r²SCAN run on potassium iron oxide (K₂FeO₃) (Cmcm) (remark: the magnetic order is undecided) finished: net magnetization = 0.00 Bohr magnetons per atom
r²SCAN run on La2SbAs (I41/amd) finished: net magnetization = 0.00 Bohr magnetons per atom
r²SCAN run on ThC₂N₄ (P4/mmm) finished: net magnetization = 0.00 Bohr magnetons per atom
HSE run on PtGeS (P2₁3) finished: net magnetization = 0.00 Bohr magnetons per atom
r2SCAN+U run on CsKVF7 (Cmme) finished: net magnetization = 0.00 Bohr magnetons per atom
r²SCAN run on Rb2AgAuC4 (I4/mmm) finished: net magnetization = 0.00 Bohr magnetons per atom
r2SCAN+rVV10 run on intermetallic SrSn (Cmcm) finished: net magnetization = 0.00 Bohr magnetons per atom
HSE run on SnYSbO₆ (P312) finished: net magnetization = 0.00 Bohr magnetons per atom
r2SCAN+U run on thallium cobalt chloride (Tl₅Co₂Cl₁₀) (P2) finished: net magnetization = 0.29 Bohr magnetons per atom
r²SCAN run on LiCoNbS4 (P3m1) (remark: the magnetic order is undecided) finished: net magnetization = 0.07 Bohr magnetons per atom
GGA-PBE run on ordered EuTe₀.₅S₀.₅ (R3̄m) finished: net magnetization = 3.50 Bohr magnetons per atom
r2SCAN+rVV10 run on Y₂CI (P6₃/mmc) finished: net magnetization = 0.00 Bohr magnetons per atom